Computed values

Ba2TiPtO6 (Fm-3m) by PET-OMat-S (machine-learned potential) => volume per atom 13 Å3/atom
Ce3Al (Pm-3m) by DFT-r2SCAN => unscreened plasma energy of the conduction electrons 2.96 eV, lowest-energy plasmon 11.20 eV, plasmonic figure of merit −ε′/ε″ at 633 nm 0.36, solar absorptance at zero transmittance 34 %, T_lum (film thickness 10 nm) 17 %, interband ε2 averaged over 800–2500 nm 59
Pb2IBrF2 (P4mm) by r²SCAN shifted to the HSE06 gap + spin-orbit coupling => n⊥c (λ = 589 nm) 2.62, refractive index along the c axis at 589 nm 2.32
HfNiSi (Pnma) by r²SCAN + spin-orbit coupling (remark: The undoped crystal's own electrons and holes change the coefficient by 10 μV/K or more up to 10²⁰ per cm³ at 300 K, up to 10²¹ at 600 K and up to 10²¹ at 900 K, and the second set's often at heavier doping and lower temperature too. Those values, of which some even have their sign reversed, hang on the overlap, and on giving electrons and holes the same relaxation time. HSE06 gives these bands no gap) => Seebeck coefficient along c at zero doping and T = 300 K -92 μV/K, Seebeck coefficient along c at zero doping and T = 600 K -115 μV/K, Seebeck coefficient along c at zero doping and T = 900 K -116 μV/K
Ca2GdSbO6 (Pc) by DFT-r2SCAN => Curie temperature 0.20 K, mean-field ordering temperature 0.27 K, Curie-Weiss temperature θCW 0.27 K, total magnon bandwidth W_mag 0.039 meV, spin-wave stiffness constant D 0.093 meV Å², exchange stiffness 0.00 pJ/m
Cs2OsCl2Br4 (I4/mmm) by DFT-PBEsol => N(E) within ~0.2 eV of EF 0.663 states/eV per atom, near-EF spin polarization -99.68 %, highest spin magnetic moment among all atomic sites 1.408 μ_B
titanium silicon carbide/InGaAs2(001) metal-semiconductor junction by DFT-r2SCAN => specific interface energy γi -0.60 J/m²
Ga2SiSe (I-42d), electrons by r²SCAN + spin-orbit coupling => S at carrier concentration 1e+18 cm⁻³ and T = 900 K -652 μV/K, S at carrier concentration 1e+19 cm⁻³ and T = 900 K -456 μV/K, S at carrier concentration 1e+20 cm⁻³ and T = 900 K -269 μV/K, S at carrier concentration 1e+21 cm⁻³ and T = 900 K -123 μV/K